DFT results

| crystal | space group | method | remark | result |
|---|---|---|---|---|
| W4Se3Te5 | Pm | r²SCAN+D3(BJ) | - | unit cell volume 289.4 Å³; number of formula units Z 1 |
| Sr3Si2P4 | C2/c | PBEsol | - | unit cell volume (36 atoms) 876.6 Å³ |
| ZnCrSnF6 | Cc | r²SCAN+U | - | volume of the conventional unit cell 554.4 Å³; number of atoms in the cell 36; volume per atom 15.40 Å³ |
| Zr10AlGaPb6 | P-31m | r²SCAN | - | unit cell volume 400.1 Å³; number of formula units Z 1; volume per atom 22.23 Å³ |
| Hf2S3Se | P3m1 | PBE+D3(BJ) | - | cell volume 133.1 Å³; number of formula units Z 1 |
| Ba3B2P4 | P212121 | PET-OMat-S (machine-learned potential) | - | volume of the unit cell (36 atoms) 1086 Å³ |
| rock-salt ZrN | Fm-3m | PBE | doubtful | unit cell volume (8 atoms) 97.10 Å³ |
| Sc3TeS2 | P-3m1 | rev-vdW-DF2 | - | cell volume 266.7 Å³; number of atoms in the cell 12 |